Formula & Symmetry & System & Functional & Remark & Result & lab value \\
\hline
wurtzite ZnO & P63mc & +0.8% biaxial strain in the (11-20) plane & DFT (r2SCAN) & - & lattice constant a 3.251 Å; unit-cell edge length c 5.273 Å; theoretical density 5.645 g/cm3; average nearest-neighbour interatomic distance 1.980 Å; d$_{min}$(O–first shell) 1.980 Å; largest O–ligand distance in the first coordination shell 1.985 Å & unstrained ZnO (hexagonal (6mm), P63mc): density = 5.68 g/cm³ (single crystal); unstrained ZnO (wurtzite, P63mc): a = 3.249, c = 5.207 Å (300 K) \\
Ni$_{2}$VSe$_{4}$ & C2/m, monoclinic & - & DFT (r2SCAN) & - & nearest-neighbour Ni–Se distance 2.40 Å; nearest-neighbour V–Se distance 2.53 Å & - \\
Co$_{3}$InC & Pm-3m, cubic & - & r2SCAN + spin-orbit coupling & - & cobalt orbital moment m$_{orb}$ for S ∥ a 0.021 Bohr magnetons & - \\
ZrO$_{2}$ & P4$_{2}$/nmc, tetragonal & palladium incorporated on the zirconium sublattice (PdZr) & r2SCAN with HSE06 band edges & - & unpaired-electron count n$_{unp}$ at a net charge of +4 2; unpaired-electron count n$_{unp}$ at a net charge of +3 1; unpaired-electron count n$_{unp}$ at a net charge of +2 0.00; unpaired-electron count n$_{unp}$ at a net charge of 0 0.00; unpaired-electron count n$_{unp}$ at a net charge of -2 0.00; unpaired-electron count n$_{unp}$ at a net charge of -3 1 & - \\
TiTa$_{4}$Ir$_{5}$ & P4/mmm, tetragonal & - & DFT (r2SCAN) & - & shear elastic modulus 112 GPa; E 298 GPa; Poisson's ratio 0.33; theoretical density 18.4 g/cm3; bulk modulus B 287 GPa; universal elastic anisotropy index 0.57 & - \\
BaCa$_{2}$LaNi & P4/mmm, tetragonal & - & DFT (r2SCAN) & - & energy above the hull (EAH) 51 meV atom⁻¹; crystal binding energy relative to isolated atoms 3.01 eV per atom; theoretical density 3.70 g/cm3 & - \\
Mg$_{3}$YSc$_{3}$ & P6$_{3}$/m, hexagonal & (0001)-oriented surface, 13.1 Å thick & PET-OMAD-S (machine-learned potential) & - & specific surface energy 1.00 J m⁻² & - \\
FeS$_{6}$F$_{2}$ & P-1, triclinic & (011)-oriented surface, S-terminated, with S and F beneath & r2SCAN+rVV10 & - & specific surface energy 0.17 J m⁻² & - \\
CaSn & Cmcm, orthorhombic & - & DFT (r2SCAN) & - & bulk modulus 42 GPa & - \\
LiAlCl$_{4}$ & P-42c, tetragonal & (112)-oriented surface & DFT (r2SCAN) & - & specific surface energy 0.13 J m⁻² & - \\
FrMnMo$_{2}$O$_{8}$ & C2/m, monoclinic & - & hybrid DFT (HSE06) & - & calculated direct gap E$_{g}$^dir 3.19 eV; calculated band gap with SOC 3.16 eV & - \\
TiFeCo4 & F-43m & Au substituting for Co, 1 in 16 & DFT-PBEsol & doubtful & D(E) averaged from about 0.4 eV below to about 0.4 eV above E$_{F}$ 1.212 states/eV per atom; DOS spin polarization near E$_{F}$ -57.35 %; net spin magnetisation per cell 27.76 Bohr magnetons; highest spin magnetic moment among all atomic sites 2.797 Bohr magnetons & - \\
TiNb(PO$_{4}$)$_{3}$ & R3c, rhombohedral & - & r2SCAN shifted to the HSE06 gap & - & n(0) 1.81; optical permittivity ε$_{opt}$ 3.28; refractive index at a wavelength of 589 nm 1.86; birefringence Δn at long wavelengths 0.019; optical birefringence at 589 nm 0.022; Abbe no. 23 & - \\
La$_{3}$FeSiS$_{7}$ & P6$_{3}$, hexagonal & - & DFT (r2SCAN) & - & electron effective mass m* 0.94 m_e & - \\
La$_{3}$CuZrS$_{7}$ & P6$_{3}$, hexagonal & - & PET-OMat-S (machine-learned potential) & - & C44 5.08 GPa; Poisson's ratio (Hill) 0.426; isotropic aggregate V$_{P}$ 3.715 km/s; transverse elastic wave velocity in the polycrystal 1.337 km/s; θ$_{D}$^el 156.5 K & - \\
Fr$_{2}$PuTe$_{3}$ & C2/m, monoclinic & - & r2SCAN+rVV10 & - & Bader partial charge averaged over Fr sites 0.76 e; Bader partial charge averaged over Pu sites 1.65 e; Bader partial charge averaged over Te sites -1.05 e & - \\